Task: estimate the r2SCAN+rVV10 result for the 237Np Mössbauer spectrum of RbCoNpS3 (space group P21/m).
Answer: Np Mössbauer isomer shift with respect to NpAl₂ 6 mm/s